At the MACE-MPA-0 (machine-learned potential) level, barium ferroniobate (Fm-3m) shows a unit cell volume of 555.7 Å³ and a number of formula units Z of 4.
At the PET-OMat-S (machine-learned potential) level, GaMoO4F (P4/nmm) shows a unit cell volume (Z = 2) of 190.6 Å³.
According to AM05, LaNi12B6 (Cmc21) has a unit cell volume of 761.5 Å³ and a number of formula units Z of 4.
According to vdW-DF3-opt1, AlClIBr (P1) has a unit cell volume of 226.5 Å³ and a number of formula units Z of 2.